According to PBEsol+DMFT, Ba<sub>4</sub>CuAgAu<sub>2</sub>O<sub>8</sub> (I4/mmm, No. 139) (under an applied pressure of 7.5 GPa) has a Sommerfeld coefficient γ of 19.92 mJ/(mol K²). According to PBEsol+DMFT, Mg<sub>3</sub>CuS<sub>3</sub>Se (Cm, No. 8) (lattice parameters set to Mg<sub>3</sub>CdS<sub>3</sub>Se values) has a Sommerfeld coefficient γ of 13.600 mJ/(mol K²). According to PBEsol+DMFT, ScRuCo2C (P4/mmm) (+2% biaxial strain in the (001) plane, other dimensions held) has a Sommerfeld coefficient γ of 18.125 mJ/(mol K²). According to PBEsol+DMFT, Mg<sub>2</sub>Ni<sub>2</sub>Al (Immm, No. 71) has a Sommerfeld coefficient γ of 5.925 mJ/(mol K²). At the PBEsol+DMFT level, RuMn (P4/mmm, No. 123) shows a Sommerfeld coefficient γ of 21.42 mJ/(mol K²). According to PBEsol+DMFT, VSn<sub>2</sub>TaTe<sub>2</sub>Se<sub>6</sub> (Pm, No. 6) has a Sommerfeld coefficient γ of 33.42 mJ/(mol K²). According to PBEsol+DMFT, ScZrCo<sub>4</sub> (F-43m, No. 216) has a Sommerfeld coefficient γ of 21.048 mJ/(mol K²). At the PBEsol+DMFT level, ZnCo<sub>3</sub>Al<sub>2</sub> (P4/mmm, No. 123) shows a Sommerfeld coefficient γ of 6.642 mJ/(mol K²). According to PBEsol+DMFT, the (10-11) facet of MgNi<sub>2</sub>In<sub>4</sub> (R-3m, No. 166) (slab thickness = 11.1 Å) has a Sommerfeld coefficient γ of 10.843 mJ/(mol K²). At the PBEsol+DMFT level, LiTiPtGa (P4/nmm, No. 129) shows a Sommerfeld coefficient γ of 3.824 mJ/(mol K²). At the PBEsol+DMFT level, B2 RhGa shows a Sommerfeld coefficient γ of 1.632 mJ/(mol K²). At the PBEsol+DMFT level, Ti<sub>3</sub>MnFe<sub>2</sub> (P4/mmm, No. 123) (under an applied pressure of 4 GPa) shows a Sommerfeld coefficient γ of 20.676 mJ/(mol K²). At the PBEsol+DMFT level, Ni8Al (I4/mmm) shows a Sommerfeld coefficient γ of 84.231 mJ/(mol K²). At the PBEsol+DMFT level, ordered TiAsTe<sub>0.5</sub>Se<sub>0.5</sub> (Imm2, No. 44) shows a Sommerfeld coefficient γ of 0.759 mJ/(mol K²). According to PBEsol+DMFT, MoSi<sub>2</sub>C<sub>3</sub> (P3m1, No. 156) has a Sommerfeld coefficient γ of 3.486 mJ/(mol K²). According to PBEsol+DMFT, Cr3Co (Pm-3n) (on the lattice of Cr3Pd) has a Sommerfeld coefficient γ of 35.712 mJ/(mol K²).